KICl2 [No. 166] by LDA -> E_f -1.33 eV per atom
TaKSe2 [No. 187] by PET-OMat-S+D3(BJ) (machine-learned potential) -> V/N 22.0 Å3/atom
PdAuIn2 [P4/mmm] by vdW-DF3-opt2 -> lowest optical-branch frequency at the BZ center (negative for an imaginary mode) 54.56 cm^-1
Ni13CoIr2 [P4/mmm] by PBEsol (remark: doubtful: the cell is unstable against strain in DFT) -> second-order elastic constant C11 175.6 GPa, second-order elastic constant C12 296.1 GPa, second-order elastic constant C13 218.1 GPa, second-order elastic constant C33 336.8 GPa, second-order elastic constant C44 156.6 GPa
Cu2SrCs2H6 [No. 166] by r2SCAN shifted to the HSE06 gap -> direct-transition absorption onset at α = 1 × 10⁴ cm⁻¹ 3.01 eV, theoretical optical absorption onset relative to Eg 0.04 eV, direct-transition absorption onset at α = 10 × 10⁴ cm⁻¹ 3.47 eV, coefficient of direct absorption for 589 nm light 0.00 per μm, ideal solar cell efficiency for a 0.5 μm thick absorber with direct absorption only 4.3 %
Ga12InZn6 [No. 166] by r²SCAN -> spectral extent of optical hyperbolicity 0.00 eV, mean imaginary part of the interband dielectric function from 800 to 2500 nm 109
CrAlS3 [No. 36] by r2SCAN+rVV10 -> K0 47 GPa
Mn5As4 [I4/m] by r²SCAN -> K0 43 GPa
TiCr2ZnO6 [No. 146] by HSE06 -> largest magnitude of the magnetisation integrated over one Cr-centred atomic sphere 2.49 μB
Ce2SbO2 [No. 139] by r²SCAN -> Sb 5p orbital occupancy per atom 3.8, centre of gravity of the occupied Sb 5p states with respect to the Fermi energy -1.68 eV, O 2p orbital occupancy per atom 4.6, centre of gravity of the occupied O 2p states with respect to the Fermi energy -4.70 eV
UIn3I2Cl6 [No. 12] by r2SCAN+U -> E_f -1.31 eV per atom
Sr3MgBr8 [C222] by r2SCAN+rVV10 shifted to the HSE06 gap -> static refractive index n(0) 1.70, ε∞ 2.88, refractive index n (λ = 589 nm) 1.73, double refraction at long wavelengths 0.018, Δn at 589 nm 0.020, Abbe value 36